Simulation summary

Calculations on the vanadium platinum carbide V2PtC in R-3m with DFT-r2SCAN yield a field gradient Vzz (V) of 0.83 ×10²¹ V/m², a field gradient's asymmetry (V) of 0.00, a quadrupole coupling size (V) of 1.04 MHz, a highest NQR line (V) of 0.223 MHz and a field gradient's asymmetry (C) of 0.00.